Simulation summary

## La2Te2S (space group Cmc21)
r²SCAN+rVV10 results
elastic constant (C44): 20.5 GPa
elastic constant (C55): 27.5 GPa
elastic constant (C66): 27.5 GPa

## C2H6O6Zn (space group P21/c)
r²SCAN+rVV10 results
elastic constant (C46): -2.5 GPa

## Au2BaSiSeS3 (space group P1)
r²SCAN+rVV10 results
elastic constant (C24): -3.7 GPa
elastic constant (C25): 0.0 GPa
elastic constant (C26): 0.4 GPa
elastic constant (C34): -3.5 GPa
elastic constant (C35): -0.6 GPa
elastic constant (C36): -1.1 GPa

## InSbS2 (space group R-3m)
r²SCAN+rVV10 results
elastic constant (C11): 92.9 GPa
elastic constant (C12): 42.8 GPa
elastic constant (C13): 34.8 GPa
elastic constant (C33): 230 GPa
elastic constant (C44): 5.6 GPa
elastic constant (C14): 2.2 GPa

## L12 Pt3Mn
r2SCAN meta-GGA results
elastic constant (C11): 317 GPa
elastic constant (C12): 185 GPa
elastic constant (C44): 118 GPa

## Al8Mn4Nd (space group I4/mmm)
r2SCAN meta-GGA results
elastic constant (C11): 230 GPa
elastic constant (C12): 27.2 GPa
elastic constant (C13): 33.2 GPa
elastic constant (C33): 189 GPa
elastic constant (C44): 72.5 GPa
elastic constant (C66): 63.5 GPa

## InPtRhHf (space group I-4m2)
r2SCAN meta-GGA results
elastic constant (C11): 237 GPa
elastic constant (C12): 162 GPa
elastic constant (C13): 159 GPa
elastic constant (C33): 287 GPa
elastic constant (C44): 84.3 GPa
elastic constant (C66): 123 GPa

## AuHf3C (space group Cmcm)
r2SCAN meta-GGA results
elastic constant (C44): 90.1 GPa
elastic constant (C55): 97.9 GPa
elastic constant (C66): 86.4 GPa

## r-BN (space group R3m)
r²SCAN+rVV10 and r²SCAN results
elastic constant (C11): 934 GPa
elastic constant (C12): 204 GPa
elastic constant (C13): -0.7 GPa
elastic constant (C33): 38.0 GPa
elastic constant (C44): 6.4 GPa
elastic constant (C14): 4.0 GPa

## Ni6CrTa (space group Pmm2)
r2SCAN meta-GGA results
elastic constant (C44): 89.0 GPa
elastic constant (C55): 76.2 GPa
elastic constant (C66): 60.1 GPa

## Cr2W2V5 (space group P-1)
r2SCAN meta-GGA results
elastic constant (C45): -16.2 GPa
elastic constant (C46): -15.0 GPa
elastic constant (C56): -3.9 GPa

## K3Os(SO2)(CN)4·H2O (space group P-1)
r²SCAN+rVV10 results
elastic constant (C11): 49.7 GPa
elastic constant (C12): 22.4 GPa
elastic constant (C13): 26.3 GPa
elastic constant (C22): 47.9 GPa
elastic constant (C23): 21.2 GPa
elastic constant (C33): 47.7 GPa

## C13H17BCl2N2 (space group Cc)
r²SCAN+rVV10 results
elastic constant (C46): -1.2 GPa

## Mg10LaBa (space group Pmmm)
r2SCAN meta-GGA results
elastic constant (C44): 17.7 GPa
elastic constant (C55): 26.6 GPa
elastic constant (C66): 27.8 GPa

## Sc2SrO4 (space group C2/c)
r2SCAN meta-GGA results
elastic constant (C46): 0.6 GPa

## 12R-Rb2LiFeF6 (space group R-3m)
r²SCAN+U results
elastic constant (C11): 82.0 GPa
elastic constant (C12): 29.2 GPa
elastic constant (C13): 23.8 GPa
elastic constant (C33): 93.6 GPa
elastic constant (C44): 20.9 GPa
elastic constant (C14): 3.0 GPa

## YLa3P4 (space group Cmmm)
r²SCAN+rVV10 results
elastic constant (C44): 39.1 GPa
elastic constant (C55): 76.9 GPa
elastic constant (C66): 39.3 GPa

## Mn2As3 (space group C2/m)
r2SCAN meta-GGA results
elastic constant (C46): -4.7 GPa

## Pd6LaGe4 (space group P-6m2)
r2SCAN meta-GGA results
elastic constant (C11): 204 GPa
elastic constant (C12): 122 GPa
elastic constant (C13): 119 GPa
elastic constant (C33): 191 GPa
elastic constant (C44): 44.4 GPa

## La9Y2Sc (space group P4/mmm)
r2SCAN meta-GGA results
elastic constant (C11): 45.0 GPa
elastic constant (C12): 18.1 GPa
elastic constant (C13): 16.5 GPa
elastic constant (C33): 39.4 GPa
elastic constant (C44): 26.7 GPa
elastic constant (C66): 26.4 GPa

## Ba9Ca3La4Fe8O30 (space group P1)
r²SCAN+U results
elastic constant (C24): 0.1 GPa
elastic constant (C25): 0.2 GPa
elastic constant (C26): 0.6 GPa
elastic constant (C34): 0.2 GPa
elastic constant (C35): -1.1 GPa
elastic constant (C36): -2.0 GPa

## VTe2 (space group C2/m)
r²SCAN+rVV10 results
elastic constant (C11): 90.6 GPa
elastic constant (C12): 27.2 GPa
elastic constant (C13): 24.7 GPa
elastic constant (C22): 88.3 GPa
elastic constant (C23): 23.6 GPa
elastic constant (C33): 34.6 GPa

## CoBaF4 (space group Cc)
r²SCAN+U results
elastic constant (C11): 145 GPa
elastic constant (C12): 40.3 GPa
elastic constant (C13): 66.7 GPa
elastic constant (C22): 73.7 GPa
elastic constant (C23): 36.0 GPa
elastic constant (C33): 85.8 GPa

## C12H14CuN4O4 (space group P21)
r²SCAN+rVV10 results
elastic constant (C46): 0.2 GPa

## MoLaB3 (space group P21/m)
r2SCAN meta-GGA results
elastic constant (C44): 138 GPa
elastic constant (C55): 110 GPa
elastic constant (C66): 124 GPa
elastic constant (C15): -25.1 GPa
elastic constant (C25): 7.2 GPa
elastic constant (C35): 14.7 GPa

## In2Te3 (space group Cc)
r²SCAN+rVV10 results
elastic constant (C44): 12.4 GPa
elastic constant (C55): 10.0 GPa
elastic constant (C66): 12.4 GPa
elastic constant (C15): 0.5 GPa
elastic constant (C25): 0.2 GPa
elastic constant (C35): -0.4 GPa

## Cr5HfP3 (space group P21/m)
r2SCAN meta-GGA results
elastic constant (C46): -0.9 GPa

## Ta3GeB (space group Cmcm)
r2SCAN meta-GGA results
elastic constant (C11): 347 GPa
elastic constant (C12): 193 GPa
elastic constant (C13): 125 GPa
elastic constant (C22): 285 GPa
elastic constant (C23): 160 GPa
elastic constant (C33): 428 GPa

## La2SiO4I2 (space group P-1)
r²SCAN+rVV10 results
elastic constant (C44): 9.9 GPa
elastic constant (C55): 6.7 GPa
elastic constant (C66): 30.7 GPa
elastic constant (C14): -4.9 GPa
elastic constant (C15): 2.0 GPa
elastic constant (C16): 0.4 GPa

## RhNiTeO6 (space group P42nm)
r²SCAN+U results
elastic constant (C11): 268 GPa
elastic constant (C12): 189 GPa
elastic constant (C13): 146 GPa
elastic constant (C33): 439 GPa
elastic constant (C44): 92.0 GPa
elastic constant (C66): 197 GPa

## Gd2CN3I (space group Cmmm)
r2SCAN meta-GGA results
elastic constant (C44): 30.0 GPa
elastic constant (C55): 33.1 GPa
elastic constant (C66): 47.2 GPa

## Nb4NiC2S4 (space group P2/m)
r2SCAN meta-GGA results
elastic constant (C44): 76.1 GPa
elastic constant (C55): 73.9 GPa
elastic constant (C66): 104 GPa
elastic constant (C15): 10.9 GPa
elastic constant (C25): -11.8 GPa
elastic constant (C35): -6.5 GPa